a-Ca$_{0.6}$Ta$_{0.4}$O$_{1.6}$/4H-SiC stack
functional: r²SCAN
remark: a learned potential made the glass
ρ (insulator): 5.17 g cm⁻³
ε$_{inf}$ (insulator): 3.35

a-Hf$_{0.7}$Nd$_{0.3}$O$_{1.85}$/4H-SiC stack
functional: r²SCAN
remark: a learned potential made the glass
ρ (insulator): 8.318 g cm⁻³
ε$_{inf}$ (insulator): 4.094